First-principles data

- Y₂Au₃Zn (R3̄m, rhombohedral): r2SCAN+SOC cell volume V (hexagonal axes) 362.3 Å³, number of formula units Z 3
- Cs₃YAsO₃(AsO₄) (P3m1, trigonal): r2SCAN volume of the unit cell 258.3 Å³, number of formula units Z 1, volume per atom 19.87 Å³
- Zn₃SeS₂ (Cc, monoclinic): r2SCAN volume of the unit cell 493.7 Å³, number of formula units Z 4, volume per atom 20.57 Å³
- Nb₃P₂ (P4/mbm, tetragonal): HSE06 cell volume (10 atoms) 151.7 Å³, volume per atom 15.17 Å³
- Ru7Co (Fm-3m): PBEsol volume of the conventional unit cell (Z = 4) 416.1 Å³
- calcium zirconium sulfide (Pnma, orthorhombic): MACE-MPA-0 (machine-learned potential) volume of the unit cell (20 atoms) 443.7 Å³
- SrPb2SnTe4 (P2/m): r2SCAN unit cell volume (Z = 1) 281.1 Å³, volume per atom 35.14 Å³
- W2AlInO8 (P-3m1): PBEsol unit-cell volume 203.2 Å³, number of formula units Z 1
- Ba₂LaAg₃O₇ (Pmmm, orthorhombic): PBEsol conventional cell volume 201.9 Å³, number of atoms in the cell 13, volume per atom 15.53 Å³
- ordered HgS₀.₅Se₀.₅ (R3̄m, rhombohedral): TPSS unit cell volume (hexagonal axes) 272.8 Å³, number of atoms in the cell 12
- Ca₃Ga₂Ge₂ (Immm, orthorhombic): r2SCAN unit cell volume 335.6 Å³, number of formula units Z 2, volume per atom 23.97 Å³
- ordered LuGa₀.₅Al₀.₅O₃ (R3, rhombohedral): LDA unit cell volume (hexagonal axes, 30 atoms) 325.1 Å³, volume per atom 10.84 Å³
- MgZnO2 (P-4m2): r2SCAN unit cell volume 47.29 Å³, number of formula units Z 1
- TaW₂ReB₄ (Pmm2, orthorhombic): r2SCAN volume of the unit cell (Z = 1) 83.52 Å³
- RbMnPdBr5 (P21/m): r2SCAN+U+rVV10 unit cell volume 482.7 Å³, number of atoms in the cell 16, volume per atom 30.17 Å³
- In₂₈Ga₃AsO₄₈ (P1̄, triclinic): HSEsol unit cell volume (Z = 1) 992.0 Å³
- RuNi₂Cu (P6̄m2, hexagonal): PET-OMat-S (machine-learned potential) volume of the unit cell (Z = 1) 47.81 Å³, volume per atom 11.95 Å³
- ordered Al₂Se₁.₅S₁.₅ (Cm, monoclinic): rVV10 unit cell volume (20 atoms) 438.8 Å³
- Ge₃P₄ (P6₃/m, hexagonal): r2SCAN cell volume (Z = 2) 330.5 Å³
- Cd₃SnTe₄ (I4̄2m, tetragonal): r2SCAN unit cell volume 606.8 Å³, number of formula units Z 2, volume per atom 37.92 Å³
- Al₄AsSb₃ (I4̄2m, tetragonal): HSE06 unit cell volume 441.8 Å³, number of formula units Z 2
- LiInC₁₂ (P6/mmm, hexagonal): PBE (remark: doubtful) cell volume V (Z = 1) 194.4 Å³
- AlBPSb (P3m1, trigonal): PBEsol+SOC conventional cell volume 77.36 Å³, number of formula units Z 1
- Zr3NiAuCuAl3 (P-6): vdW-DF-C09 unit cell volume 151.2 Å³, number of formula units Z 1, volume per atom 16.80 Å³
- CoNi2Si6 (Immm): PBE cell volume V 235.4 Å³, number of formula units Z 2
- CaY₂Se₄ (Fd3̄m, cubic): PBE conventional cell volume (Z = 8) 1736 Å³, volume per atom 31.00 Å³
- A15 Mo₃Ge (Pm3̄n, cubic): r2SCAN unit cell volume 120.4 Å³, number of formula units Z 2
- RbAuTe (P6₃/mmc, hexagonal): r2SCAN unit-cell volume 203.1 Å³, number of formula units Z 2
- Zr₄CuGa (I422, tetragonal): PBEsol unit cell volume (12 atoms) 227.4 Å³
- Zn2HfGeO6 (R3): PBEsol cell volume V (hexagonal axes) 314.4 Å³, number of atoms in the cell 30, volume per atom 10.48 Å³
- HfTiMo₂ (Fm3̄m, cubic): SevenNet-0 (machine-learned potential) cell volume V 276.9 Å³, number of formula units Z 4
- VIn₃O₄Cl₄ (Fmm2, orthorhombic): rVV10 unit-cell volume 917.3 Å³, number of atoms in the cell 48